Computed values

formula & space group & method & result \\
\hline
lanthanum platinum germanide (La2PtGe2) & Cmcm & r2SCAN & unit cell volume 497.6 Å³; number of atoms in the cell 20; volume per atom 24.88 Å³ \\
Sn2GePb7 & Imm2 & r2SCAN & unit cell volume 770.9 Å³; number of formula units Z 2 \\
intermetallic PdFe & P-3m1 & EAM (force field) & unit cell volume (4 atoms) 53.69 Å³ \\
Cu3Au-type VIr3 & - & HSE06 & unit cell volume 54.47 Å³; number of atoms in the cell 4; volume per atom 13.62 Å³ \\
CdHg5S2Te4 & P3m1 & N12 & unit cell volume 383.5 Å³; number of formula units Z 1 \\
BaSrPd2Ge6 & Amm2 & PBEsol & unit cell volume 413.7 Å³; number of atoms in the cell 20; volume per atom 20.69 Å³ \\
intermetallic V3Zn5Al4 & I4/mmm & r2SCAN & unit cell volume 334.3 Å³; number of atoms in the cell 24; volume per atom 13.93 Å³ \\
intermetallic Y2PdZn & P4/mmm & PBEsol & unit cell volume 85.19 Å³; number of formula units Z 1 \\
intermetallic Nb5Cr & Cmmm & HISS & unit cell volume (Z = 2) 202.7 Å³; volume per atom 16.89 Å³ \\
magnesium zinc oxide (Mg2ZnO3) & Ama2 & HSE06 & unit cell volume (24 atoms) 347.6 Å³ \\
intermetallic Ta3VCo2 & Fmm2 & MACE-MPA-0 (machine-learned potential) & unit cell volume (Z = 4) 360.2 Å³ \\
Sc2TiB4H2 & R-3m & r2SCAN & unit cell volume (hexagonal axes) 244.4 Å³; number of atoms in the cell 27; volume per atom 9.050 Å³ \\